{"formula": "Sr4S3", "sg": "R-3m", "xc": "hybrid DFT (HSE06)", "calculated energy band gap [eV]": 0.00}
{"formula": "ordered MgGa0.5Al1.5", "sg": "R-3m, no. 166", "xc": "DFT (r2SCAN)", "plasma frequency [eV]": 8.11, "rms band velocity at the Fermi level [×10⁵ m/s]": 11.5, "interconnect figure of merit ρλ [×10⁻¹⁶ Ω m²]": 8.92, "smallest principal plasma frequency [eV]": 7.86, "max. plasma freq. [eV]": 8.58, "product of bulk resistivity and mean free path (ρ_0λ) along the optimal axis [×10⁻¹⁶ Ω m²]": 8.14}
{"formula": "Ti11Rh4Zn9", "sg": "Cmmm", "xc": "DFT (r2SCAN)", "titanium 3d density of states at the Fermi energy per eV per titanium atom": 0.78, "rhodium 4d density of states at the Fermi energy per eV per rhodium atom": 0.25, "zinc 3d density of states at the Fermi energy per eV per zinc atom": 0.013}
{"formula": "D03 Cu3Al", "case": "dilute Bi dopant", "xc": "DFT (r2SCAN)", "remark": "it replaces Al", "solution energy at the solubility limit [eV]": 2.01, "misfit volume ΔV [Å³ per solute atom]": 14.3}
{"formula": "four-layer hexagonal BaRuO3", "case": "dilute Si dopant", "xc": "DFT (r2SCAN)", "remark": "it replaces Ru; with a chemical potential of -1.73 eV for the replaced atom", "solution enthalpy referenced to the pure solute element [eV]": -6.19}
{"formula": "LiBe4In4Al5Si6N20", "sg": "Pc, no. 7", "xc": "hybrid DFT (HSE06)", "E_f [eV/atom]": -1.02}
{"formula": "MgTiCu2", "sg": "Fm-3m, no. 225", "xc": "DFT (r2SCAN)", "reflectance at a wavelength of 450 nm [%]": 39, "reflectance at a wavelength of 550 nm [%]": 46, "reflectance at a wavelength of 633 nm [%]": 53, "reflectance at a wavelength of 650 nm [%]": 54}
{"formula": "Sr7Sn3O2", "sg": "Cmmm, no. 65", "xc": "DFT (r2SCAN)", "L* value": 67, "colour parameter a*": -2, "CIELAB b* (+ yellow, − blue)": 5, "C* (CIELAB color)": 5}
{"formula": "LaIr4Ge6", "sg": "I-42m", "xc": "DFT (r2SCAN)", "volume-normalised absorption cross-section of a small spherical particle in water over 400–700 nm [μm²/μm³]": 7.6, "volume-normalised absorption cross-section of a small spherical particle in water over 700–1350 nm [μm²/μm³]": 4.3}
{"formula": "ZrTa5Si4", "sg": "P4/m, no. 83", "xc": "PET-OMat-S (machine-learned potential)", "lowest optical-branch frequency at the BZ center (negative for an imaginary mode) [1/cm]": 89.16}
{"formula": "V2O5", "sg": "Pnma, no. 62", "case": "Mo substituting for vanadium, site 4c at 0.37 0.25 0.02", "xc": "r2SCAN+rVV10 with HSE06 band edges", "zero-phonon line for hole capture in charge state 0 [eV]": 2.65, "relaxation energy E_rel (hole capture, initial charge 0) [eV]": 0.31, "mean phonon energy ħω for hole capture at q = 0 [meV]": 83, "PL band maximum ħω_max for radiative capture of a VBM hole in charge state 0 [eV]": 2.35}
{"formula": "WP2O7", "sg": "Pa-3", "xc": "r2SCAN+U shifted to the HSE06 gap", "long-wavelength refractive index": 1.74, "electronic part of the relative permittivity (ε_el)": 3.03, "refractive index n (λ = 589 nm)": 1.72, "direct optical absorption onset E_onset at 1 μm⁻¹ [eV]": 1.81, "calculated excess of the optical onset over the energy gap [eV]": 0.24, "direct optical absorption onset E_onset at 10 μm⁻¹ [eV]": 4.13}
{"formula": "BaV2O2F8", "sg": "P-1", "xc": "r2SCAN+rVV10", "average QTAIM atomic volume of Ba [Å³]": 22.7, "average QTAIM atomic volume of V [Å³]": 6.3, "average QTAIM atomic volume of O [Å³]": 14.8, "average QTAIM atomic volume of F [Å³]": 13.1}
{"formula": "Ce2Ru2Sn", "sg": "Cmmm", "xc": "DFT (r2SCAN)", "unscreened Drude plasma energy [eV]": 2.95, "minimum Drude plasma frequency over polarization directions [eV]": 1.99, "lowest plasmon excitation energy [eV]": 13.87, "solar absorptance of an opaque sample [%]": 41, "luminous transmittance of a 10 nm thick film [%]": 16, "spectral width of the indefinite-permittivity range [eV]": 0.00}
{"formula": "ScBiS3", "sg": "R3c, no. 161", "case": "-0.8% uniaxial strain along [1-100]", "xc": "DFT-PBEsol", "strain energy per atom [meV per atom]": 0.288, "σ (uniaxial, tension positive) [GPa]": -0.494}
{"formula": "GaPOS3", "sg": "P1, no. 1", "case": "-2.4% uniaxial strain along [001]", "xc": "G0W0+BSE", "E_B of the lowest-lying direct exciton [eV]": 0.587, "first bright exciton energy E_X [eV]": 4.760, "refractive index n at 589 nm with electron-hole interaction": 2.239}